First-principles data

Task: estimate the r²SCAN result for Y2Pd2In [C2/c].
Answer: free-carrier plasma energy without interband screening 3.19 eV, smallest principal Drude plasma energy ħω_p 2.58 eV, first (lowest) plasmon energy 12.06 eV, LSPR quality factor −ε′/ε″ (λ = 633 nm) 0.57, solar absorptance of an opaque sample 40 % and visible light transmission (VLT) through a 10 nm film 37 %

Q: What does r²SCAN give for YPt2In [Amm2]?
A: The free-carrier plasma energy without interband screening is 4.23 eV, the smallest principal Drude plasma energy ħω_p is 2.58 eV, the first (lowest) plasmon energy is 11.06 eV, the LSPR quality factor −ε′/ε″ (λ = 633 nm) is 0.32, the solar absorptance of an opaque sample is 40 % and the visible light transmission (VLT) through a 10 nm film is 29 %.

Task: estimate the r²SCAN result for Y3Cu4Ga2 [C2/m].
Answer: free-carrier plasma energy without interband screening 3.89 eV, smallest principal Drude plasma energy ħω_p 3.26 eV, first (lowest) plasmon energy 13.30 eV, LSPR quality factor −ε′/ε″ (λ = 633 nm) 0.87, solar absorptance of an opaque sample 36 % and visible light transmission (VLT) through a 10 nm film 44 %

Q: What does r²SCAN give for Y5CuS4 [C2/m]?
A: The free-carrier plasma energy without interband screening is 2.54 eV, the smallest principal Drude plasma energy ħω_p is 2.21 eV, the first (lowest) plasmon energy is 12.91 eV, the LSPR quality factor −ε′/ε″ (λ = 633 nm) is 0.56, the solar absorptance of an opaque sample is 46 % and the visible light transmission (VLT) through a 10 nm film is 53 %.

Q: What does r²SCAN give for Ni2CuSn [Pmmn]?
A: The free-carrier plasma energy without interband screening is 6.24 eV, the smallest principal Drude plasma energy ħω_p is 5.02 eV, the first (lowest) plasmon energy is 15.04 eV, the LSPR quality factor −ε′/ε″ (λ = 633 nm) is 0.25, the solar absorptance of an opaque sample is 40 % and the visible light transmission (VLT) through a 10 nm film is 35 %.

Q: What does r²SCAN give for TiAu4Al [C2/m]?
A: The free-carrier plasma energy without interband screening is 2.65 eV, the smallest principal Drude plasma energy ħω_p is 1.77 eV, the first (lowest) plasmon energy is 11.77 eV, the solar absorptance of an opaque sample is 45 %, the visible light transmission (VLT) through a 10 nm film is 19 % and the width of the photon-energy range with hyperbolic dispersion is 0.02 eV.

Task: estimate the r²SCAN result for La8PtSn2 [C2/m].
Answer: free-carrier plasma energy without interband screening 2.15 eV, smallest principal Drude plasma energy ħω_p 1.82 eV, first (lowest) plasmon energy 11.42 eV, LSPR quality factor −ε′/ε″ (λ = 633 nm) 0.23, solar absorptance of an opaque sample 40 % and visible light transmission (VLT) through a 10 nm film 26 %

Task: estimate the r²SCAN result for Y5PdAu4 [P4/mmm].
Answer: free-carrier plasma energy without interband screening 5.08 eV, smallest principal Drude plasma energy ħω_p 4.35 eV, first (lowest) plasmon energy 11.17 eV, LSPR quality factor −ε′/ε″ (λ = 633 nm) 0.92, solar absorptance of an opaque sample 37 % and visible light transmission (VLT) through a 10 nm film 59 %

Q: What does r²SCAN give for NiAu4Zn2 [I4/mmm]?
A: The free-carrier plasma energy without interband screening is 3.60 eV, the smallest principal Drude plasma energy ħω_p is 3.08 eV, the LSPR quality factor −ε′/ε″ (λ = 633 nm) is 0.63, the solar absorptance of an opaque sample is 30 %, the visible light transmission (VLT) through a 10 nm film is 21 % and the width of the photon-energy range with hyperbolic dispersion is 0.00 eV.

Task: estimate the r²SCAN result for NbCoB3 [Cmcm].
Answer: free-carrier plasma energy without interband screening 3.90 eV, smallest principal Drude plasma energy ħω_p 3.22 eV, first (lowest) plasmon energy 23.58 eV, solar absorptance of an opaque sample 42 %, visible light transmission (VLT) through a 10 nm film 19 % and width of the photon-energy range with hyperbolic dispersion 0.00 eV

Task: estimate the r²SCAN result for TmRu4B4 [I41/acd].
Answer: free-carrier plasma energy without interband screening 2.14 eV, smallest principal Drude plasma energy ħω_p 1.83 eV, first (lowest) plasmon energy 23.61 eV, solar absorptance of an opaque sample 44 %, visible light transmission (VLT) through a 10 nm film 17 % and width of the photon-energy range with hyperbolic dispersion 0.00 eV

Task: estimate the r²SCAN result for Ca3Zn2 [Immm].
Answer: free-carrier plasma energy without interband screening 4.25 eV, smallest principal Drude plasma energy ħω_p 2.30 eV, first (lowest) plasmon energy 10.46 eV, LSPR quality factor −ε′/ε″ (λ = 633 nm) 1.4, solar absorptance of an opaque sample 28 % and visible light transmission (VLT) through a 10 nm film 46 %

Q: What does r²SCAN give for Sc2HfPt3 [Immm]?
A: The free-carrier plasma energy without interband screening is 3.94 eV, the smallest principal Drude plasma energy ħω_p is 2.33 eV, the first (lowest) plasmon energy is 12.44 eV, the solar absorptance of an opaque sample is 44 %, the visible light transmission (VLT) through a 10 nm film is 25 % and the width of the photon-energy range with hyperbolic dispersion is 0.00 eV.

Q: What does r²SCAN give for SrAu2InAl [I-4m2]?
A: The free-carrier plasma energy without interband screening is 5.97 eV, the smallest principal Drude plasma energy ħω_p is 5.06 eV, the first (lowest) plasmon energy is 10.73 eV, the LSPR quality factor −ε′/ε″ (λ = 633 nm) is 0.54, the solar absorptance of an opaque sample is 32 % and the visible light transmission (VLT) through a 10 nm film is 28 %.

Q: What does r²SCAN give for Ca2Pt3Ge [R-3m]?
A: The free-carrier plasma energy without interband screening is 5.25 eV, the smallest principal Drude plasma energy ħω_p is 4.24 eV, the first (lowest) plasmon energy is 11.43 eV, the LSPR quality factor −ε′/ε″ (λ = 633 nm) is 0.48, the solar absorptance of an opaque sample is 34 % and the visible light transmission (VLT) through a 10 nm film is 29 %.

Q: What does r²SCAN give for HfTiAsP [P-6m2]?
A: The free-carrier plasma energy without interband screening is 2.58 eV, the smallest principal Drude plasma energy ħω_p is 1.94 eV, the first (lowest) plasmon energy is 19.70 eV, the solar absorptance of an opaque sample is 47 %, the visible light transmission (VLT) through a 10 nm film is 25 % and the width of the photon-energy range with hyperbolic dispersion is 0.00 eV.

Q: What does r²SCAN give for La2Ir4AuAs3 [P-4m2]?
A: The free-carrier plasma energy without interband screening is 3.02 eV, the smallest principal Drude plasma energy ħω_p is 2.32 eV, the first (lowest) plasmon energy is 14.27 eV, the solar absorptance of an opaque sample is 49 %, the visible light transmission (VLT) through a 10 nm film is 23 % and the width of the photon-energy range with hyperbolic dispersion is 0.00 eV.

Q: What does r²SCAN give for YPdPtAl [P-3m1]?
A: The free-carrier plasma energy without interband screening is 4.80 eV, the smallest principal Drude plasma energy ħω_p is 3.65 eV, the first (lowest) plasmon energy is 13.22 eV, the LSPR quality factor −ε′/ε″ (λ = 633 nm) is 0.65, the solar absorptance of an opaque sample is 37 % and the visible light transmission (VLT) through a 10 nm film is 45 %.

Task: estimate the r²SCAN result for HfNiCuAl [P-3m1].
Answer: free-carrier plasma energy without interband screening 3.68 eV, smallest principal Drude plasma energy ħω_p 2.52 eV, first (lowest) plasmon energy 15.35 eV, solar absorptance of an opaque sample 49 %, visible light transmission (VLT) through a 10 nm film 25 % and width of the photon-energy range with hyperbolic dispersion 0.00 eV

Task: estimate the r²SCAN result for Hf2NiZnN [P4/nmm].
Answer: free-carrier plasma energy without interband screening 4.87 eV, smallest principal Drude plasma energy ħω_p 1.40 eV, first (lowest) plasmon energy 15.77 eV, LSPR quality factor −ε′/ε″ (λ = 633 nm) 0.12, solar absorptance of an opaque sample 38 % and visible light transmission (VLT) through a 10 nm film 27 %

Q: What does r²SCAN give for NiPd2Zn3 [P-3m1]?
A: The free-carrier plasma energy without interband screening is 6.37 eV, the first (lowest) plasmon energy is 13.08 eV, the LSPR quality factor −ε′/ε″ (λ = 633 nm) is 0.35, the solar absorptance of an opaque sample is 33 %, the visible light transmission (VLT) through a 10 nm film is 31 % and the width of the photon-energy range with hyperbolic dispersion is 0.00 eV.

Q: What does r²SCAN give for Pt2AuSi4 [R-3m]?
A: The free-carrier plasma energy without interband screening is 5.43 eV, the smallest principal Drude plasma energy ħω_p is 3.63 eV, the first (lowest) plasmon energy is 18.72 eV, the LSPR quality factor −ε′/ε″ (λ = 633 nm) is 0.17, the solar absorptance of an opaque sample is 41 % and the visible light transmission (VLT) through a 10 nm film is 29 %.

Task: estimate the r²SCAN result for ScNi4Al8 [I4/mmm].
Answer: free-carrier plasma energy without interband screening 4.37 eV, smallest principal Drude plasma energy ħω_p 4.07 eV, first (lowest) plasmon energy 17.55 eV, solar absorptance of an opaque sample 41 %, visible light transmission (VLT) through a 10 nm film 25 % and width of the photon-energy range with hyperbolic dispersion 0.00 eV

Task: estimate the r²SCAN result for Cr3Si [Pm-3n].
Answer: free-carrier plasma energy without interband screening 4.21 eV, first (lowest) plasmon energy 22.25 eV, solar absorptance of an opaque sample 38 %, visible light transmission (VLT) through a 10 nm film 12 % and average interband contribution to Im(ε) in the 800–2500 nm range 39